We ran HSE06 on As4GeInNaSi in I-4 and found that its calculated smallest valence-to-conduction band separation at the same k-point is 0.84 eV. We ran the RPA on formation and cohesion (on r2SCAN's orbitals) on Li6Pd2Si in R-3m and found that its cohesive energy in the random-phase approximation is 2.61 eV/atom and its ΔE_f^RPA is -0.36 eV/atom.